Nb5Ge3 in I4/mcm, (112) surface, ending in Nb over 4 Ge by r2SCAN -> electron work function 4.5 eV
MoSeS in P-6m2, S on Mo's site, site 1d at 1/3 2/3 0.5 by r2SCAN+rVV10 with HSE06 band edges -> zero-phonon line (ZPL) for electron capture at q = +1 0.70 eV, reorganisation energy λ for electron capture by a centre of charge +1 0.07 eV, luminescence band maximum for radiative capture of an electron by the defect with charge +1 0.63 eV, 300 K emission peak width (FWHM) for capture of a CBM electron by the +1 charge state 0.14 eV
CaGeF₆ in R3̄m by PBEsol+D3 -> lowest q = 0 optical phonon frequency ν_opt (minus sign if imaginary) -81.54 1/cm
RhNi2AgAl4 in P4/mmm by r2SCAN -> phonon-induced electrical resistivity parallel to the basal plane at 300 K 12.03 uOhm cm, phonon-limited resistivity along the c axis at 300 K 13.18 uOhm cm, electron-phonon interaction constant lambda 0.491, electron mean free path λ (300 K) 10.15 nm
ilmenite magnesium metastannate, electrons in the conduction band by HSE06 + spin-orbit coupling -> thermopower at 900 K for a doping level of 1e+18 cm⁻³ -490 μV/K, thermopower at 900 K for a doping level of 1e+19 cm⁻³ -295 μV/K, thermopower at 900 K for a doping level of 1e+20 cm⁻³ -123 μV/K
ScIrGe in P4/nmm by r2SCAN -> colour parameter L* 73, color coordinate a* -7, color parameter b* -3, chroma (C*ab) 7
trirubidium hydrogen diselenate in C2/c by r2SCAN + spin-orbit coupling -> valence-band spin splitting 0.00 meV, linear spin-splitting coefficient for holes 0.00 eV Å, spin-splitting energy ΔE (CB) 0.00 meV, conduction-band spin-splitting coefficient α 0.00 eV Å
SrBiO2Cl in Cmcm, at 600 K by r2SCAN -> median group velocity vg of the heat carriers in the most thermally resistive direction 1.5 km/s, median lifetime of phonons carrying heat along the worst-conducting direction 5.5 ps
NbFe₄Si₂ in P4₂/mnm by r2SCAN -> absorptive part ε2 of the interband dielectric function averaged from 800 to 2500 nm 39
Ra₅AmO₆ in C2/m by r2SCAN -> magnitude of ms(Am) with SOC 5.73 Bohr magnetons
CoIr4Ga5 in P4/mmm by r2SCAN -> electronic density of states N(EF) with SO coupling 0.19 per eV per atom
Zn₂B₂O₅ in P1̄ by r2SCAN -> single-crystal elastic constant C44 75.7 GPa, single-crystal elastic constant C55 33.2 GPa, single-crystal elastic constant C66 46.8 GPa, single-crystal elastic constant C14 -9.0 GPa, single-crystal elastic constant C15 15.1 GPa, single-crystal elastic constant C16 -14.3 GPa
tetragonal tin monophosphide by r2SCAN, from the Fermi surface -> average plasma frequency 7.40 eV
NiCoO3 in P-1 by r2SCAN+U -> computed band gap 1.0 eV
Li2ScIO6 in R3, Li vacancy, site 3a at 0 0 0.49 by r2SCAN with HSE06 band edges (remark: further charges may be stable) -> N_unpaired (q = 0) 1, N_unpaired (q = -1) 0.00
LaRh2Si in Cmcm by r2SCAN -> bare intraband plasma frequency ħω_p 3.23 eV, minimum Drude plasma frequency over polarization directions 2.40 eV, energy of the lowest plasmon mode 14.04 eV, fraction of incident sunlight absorbed by an opaque specimen 45 %, T_lum (film thickness 10 nm) 23 %, width of the hyperbolic region 0.00 eV
CdAsP in I2₁2₁2₁ by Boltzmann equation in the hybrid HSE06 -> fractional contribution of the wave-like channel to κph at T = 300 K (BTE, HSE06 force constants) 1.70 %, κph anisotropy ratio (max/min, 300 K, HSE06-BTE) 1.69, lowest directional lattice thermal conductivity at 300 K from the Boltzmann transport equation with HSE06 3.37 W m-1 K-1, average phonon broadening relative to mode frequency at 300 K from the BTE with the HSE06 hybrid functional 1.54 %, directionally averaged HSE06 κL at 300 K 4.34 W m-1 K-1
BaCu(CO3)F2 in P63/m by r2SCAN -> electron effective mass for density of states calculations 11 m0, effective density of states in the conduction band at 300 K 9.7e+20 cm^-3, gap to the next-higher conduction band in the same spin channel 0.00 eV, E_CBM(opposite spin) − E_CBM 3.85 eV, effective mass (holes) 2.7 m0, hole density-of-states effective mass 7.5 m0
Ta₂Co in I4/mcm, substitutional Cd impurity at the Ta site, 1-in-16 replacement by r2SCAN -> ΔE_sub 1.6 eV
Ir(001) on a TiN(110) (rock salt type) substrate by r2SCAN+rVV10 -> reversible work per unit area to separate the interface into two free surfaces 4.24 J m⁻², effective work of adhesion min(W_sep, 2γ_metal) 4.24 J m⁻², equilibrium contact angle 79 °, interfacial separation 2.00 Å
Nb₂CSe₂ in R3̄m, +1% (0001) biaxial strain by r2SCAN+D3(BJ) -> a-axis length 3.354 Å, unit cell dimension c 26.90 Å, mass density 6.764 g/cc, ⟨dNN⟩ 2.400 Å, shortest Se–X distance (X in the first shell) 2.621 Å, longest Se–X distance (X = first-shell neighbor) 2.621 Å
CuBeGaSe₃ in Cm, substitutional Al impurity at the Be site, growth conditions most conducive to defect formation by r2SCAN with HSE06 band edges (remark: further charges may be stable) -> formation energy with the Fermi level at midgap 0.67 eV
Li₆Ba₄TaNbN₈ in C2 by r2SCAN -> energy at which optical absorption first reaches 10 per micrometre 3.170 eV, reflectivity R(λ = 589 nm) 19.57 %, refractive index at 589 nm 2.587, k at 589 nm 0.000, refractive index at 193 nm 2.144, k at 193 nm 1.669
UNi2 in P63/mmc by r2SCAN -> mean Bader basin volume V_Bader of U 18.5 Å³, mean Bader basin volume V_Bader of Ni 12.1 Å³